First-principles data

BaHOBr (P63mc) by DFT-HSE06 (remark: without LO-TO splitting) → highest-frequency Γ mode without LO–TO splitting 3802 1/cm
BaSrAg2Te2F2 (P4mm) by DFT-r2SCAN → main Raman peak position 71 1/cm, percentage share of the strongest Raman line in the spectrum's area 43, Raman efficiency dS/dΩ of the most intense line 590 ×10⁻⁹ per cm per sr, sum of the scattering efficiencies of all Raman lines 1400 ×10⁻⁹ per cm per sr, mean ε_∞ 5.68
C6H2F4 (P21/c) by r2SCAN+D3(BJ) (remark: doubtful) → hole effective mass (harmonic mean over directions) 3.314 m_e
NaOH·H2O (Pbca), electrons by r2SCAN with spin–orbit coupling → Seebeck coefficient α for a doping density of 1e+18/cm³ at 900 K -549 μV K⁻¹, Seebeck coefficient α for a doping density of 1e+19/cm³ at 900 K -352 μV K⁻¹, Seebeck coefficient α for a doping density of 1e+20/cm³ at 900 K -168 μV K⁻¹
Mg3W4O16 (P-1) by r2SCAN+U (remark: the magnetic order is undecided) → largest atomic magnetic moment 0.53 μB, saturation magnetisation μ_0M_s 0.04 T, energy gain of the FM state over the most stable alternative spin configuration 0.0 meV per magnetic atom
Ba2CuGa3Al4 (P-4m2), neutral V(Ga), 1b site (0.5, 0.5, 0), under Ga-rich conditions by DFT-r2SCAN → energy of formation with atoms fixed at their unrelaxed positions 1.83 eV, ΔM_net 0.0 μB
Na3Tm2InSe6 (C2/m), Na on Tm's site, in the growth that favours it most by r2SCAN+rVV10 with HSE06 band edges → formation energy in the 0 charge state with the Fermi level at the valence band maximum 1.69 eV, formation energy in the -1 charge state with the Fermi level at the valence band maximum 1.70 eV, formation energy in the -2 charge state with the Fermi level at the valence band maximum 2.40 eV
ordered In0.5Ga0.5S (P63mc), neutral Ga(In), 32 atoms per supercell by r2SCAN+D3(BJ) → avg. 1NN radial relaxation around the defect (+ outward, − inward) -0.149 Å, max. displacement of host atoms 0.173 Å
Rb2BiCo3F12 (C2/m) by r2SCAN+U → electron mass 19° off the ab-plane normal 5.6 m_e, electron effective mass m_e* along the b direction 14 m_e
cubic Ag2O (Pn-3m) by r2SCAN with spin–orbit coupling (remark: The undoped crystal's own electrons and holes change the coefficient by 10 μV/K or more up to 10¹⁹ per cm³ at 300 K, up to 10²⁰ at 600 K and up to 10²⁰ at 900 K, and the second set's often at heavier doping and lower temperature too. Those values, of which some even have their sign reversed, hang on the gap, and on giving electrons and holes the same relaxation time. r2SCAN usually makes a gap too narrow. HSE06 gives these bands a gap of 0.99 eV) → Seebeck coefficient S of the undoped material at 300 K -65 μV K⁻¹, Seebeck coefficient S of the undoped material at 600 K -72 μV K⁻¹, Seebeck coefficient S of the undoped material at 900 K -63 μV K⁻¹
Y2MoO6 (P42/mnm) by DFT-r2SCAN → elastic constant C11 212 GPa, elastic constant C12 154 GPa, elastic constant C13 117 GPa, elastic constant C33 369 GPa, elastic constant C44 57.6 GPa, elastic constant C66 152 GPa
RuGa3 (P42/mnm), free carriers (electrons) by r2SCAN with spin–orbit coupling (remark: The undoped crystal's own electrons and holes change the coefficient by 10 μV/K or more up to 10¹⁸ per cm³ at 600 K and up to 10²⁰ at 900 K, and the second set's often at heavier doping and lower temperature too. Those values, of which some even have their sign reversed, hang on the gap, and on giving electrons and holes the same relaxation time. HSE06 gives these bands a gap of 0.80 eV) → Seebeck coefficient α for a doping density of 1e+18/cm³ at 900 K 215 μV K⁻¹, Seebeck coefficient α for a doping density of 1e+19/cm³ at 900 K -18 μV K⁻¹, Seebeck coefficient α for a doping density of 1e+20/cm³ at 900 K -346 μV K⁻¹, Seebeck coefficient α for a doping density of 1e+21/cm³ at 900 K -186 μV K⁻¹
Fe4CoPd2Ni (I4/mmm), (001) biaxial strain, ε = +2.4% by DFT-HSE06 → calculated energy band gap 0.00 eV
YBi2InO6 (P21/c) by DFT-r2SCAN → phonon cutoff frequency 601 1/cm, maximum ω_LO(Γ) 601 1/cm, mean phonon frequency 269 1/cm, T_D derived from the average phonon frequency 517 K, width of the largest phonon bandgap 13 1/cm, zero-point vibrational energy (ZPVE) 50.1 meV/atom
thortveitite-type Y2Si2O7, Ni(Y), at the chemical potential limit most favorable to the defect by r2SCAN with HSE06 band edges → formation energy in the 0 charge state with the Fermi level at the valence band maximum 2.44 eV, formation energy in the -1 charge state with the Fermi level at the valence band maximum 3.99 eV, formation energy in the -2 charge state with the Fermi level at the valence band maximum 9.50 eV, formation energy in the -3 charge state with the Fermi level at the valence band maximum 16.07 eV
Zn2AuAlTe4 (I-42m), temperature: 600, bands: hse06, carriers: holes, doping: 19 by strained cells' levels (r2SCAN, without spin-orbit coupling) → valence-band deformation potential 1.7 eV
Ba3Zr2O7 (I4/mmm), N on O's site, site 8g at 0 0.5 0.1 by r2SCAN with HSE06 band edges → ZPL of the conduction-band-to-defect transition (initial charge state 0) 2.73 eV, relaxation energy for electron capture in charge state 0 1.09 eV, mean phonon energy ħω for electron capture at q = 0 52 meV, Huang–Rhys factor S (lower bound, electron capture, q = 0) 21.0, classical NMP barrier (e⁻ capture, initial charge state 0) 0.61 eV, PL band maximum ħω_max for radiative capture of a CBM electron in charge state 0 1.64 eV
Rb3Ba2USe6 (C2/m) by r2SCAN+rVV10 → ΔH_f -1.81 eV per atom
K4Tl3AuO8 (C2/m) by DFT-r2SCAN → energy above the convex hull 41 meV/atom, atomisation energy per atom 3.31 eV per atom, density ρ 7.13 g/cc, SOC-corrected formation energy -1.063 eV per atom
Pd(111)/β-NaFeO2-structured LiGaO2(010) by r2SCAN+rVV10 with HSE06 band edges → n-type Schottky barrier 2.21 eV
Pr5As2O10Cl (C2/m) by DFT-r2SCAN → optical dielectric constant 4.08, lattice contribution to the static dielectric constant 16.8, refractive index n 2.02, Δn 0.088, reflectivity below the band gap 0.114, electronic part of the polarisability (α_el) 35.7 Å³ per formula unit
Y2ZnTiO6 (P21/c) by DFT-r2SCAN → conduction-band effective mass 2.10 m_e
GaAl2PAs2 (P3m1), Mg(Ga) (next to 1 As and 3 P), 1 out of 8 by DFT-HSE06 → calculated largest gap near E_F 1.980 eV, calculated HOMO-LUMO energy gap ΔE_HL 0.000 eV
Bi2CuVO7 (P-1) by DFT-r2SCAN → effective mass of conduction electrons along a direction inclined 22° to the reciprocal lattice vector a* 1.0 m_e, electron effective mass at 13° from the b axis 2.1 m_e
monoclinic Ba2BiTaO6, [100] axis strained uniaxially by -1% by PET-MAD-S 1.6 (machine-learned potential) → mean atomic volume 15.7 Å³/atom
LiPt2Au9 (P-3m1) by DFT-r2SCAN (remark: without LO-TO splitting) → highest-frequency Γ mode without LO–TO splitting 271 1/cm
Mg2MnN3 (Cmc21) by r2SCAN and HSE06 → highest LO frequency of the IR-active modes 895 1/cm
Cu(111)/pseudobrookite-structured Ta3N5(110) by r2SCAN+rVV10 → separation between the metal and substrate slabs 1.73 Å
C11H8AgN3O3S (P-1) by r2SCAN+rVV10 → energy above the convex hull 323 meV/atom, atomisation energy per atom 5.02 eV per atom, density ρ 2.18 g/cc
austenite Mn2NiGa by DFT-r2SCAN → modulus of rigidity 35.3 GPa, E 96.4 GPa, lateral contraction ratio ν 0.37, density ρ 7.64 g/cc, bulk modulus of elasticity 121 GPa, universal anisotropy index A^U 55
Sr2RhIrAl4 (Amm2) by DFT-r2SCAN → plasma energy 4.05 eV, Fermi-surface rms average of v_F 5.59 ×10⁵ m/s, figure of merit ρ_0λ 18.4 ×10⁻¹⁶ Ω m², smallest intraband plasma frequency 2.12 eV, maximum plasma frequency 4.99 eV, ρλ product along the best axis 12.7 ×10⁻¹⁶ Ω m²
Al4Ga2N3P3 (Cm) by r2SCAN+D3(BJ) → ΔH_f -0.65 eV per atom